crystal	symmetry	case	theory	surface electron affinity (EA) [eV]
Na4UO5	I4/m, tetragonal	(001) face, 9.2 Å film	PBEsol	2.15